Calculated properties

According to r²SCAN, Ti2TaSn (Cmcm, #63) has a unit-cell volume (16 atoms) of 286.4 Å³.